First-principles data

Crystal  Symmetry  Functional  AMSET carrier mobility at a p-type doping level of 10¹⁹ cm⁻³ and T = 600 K [cm²/(V s)]
PbSn2GeTe4  Pm  AMSET without the carriers' screening of phonons (r2SCAN's bands fitted to HSE06's, with spin-orbit coupling)  75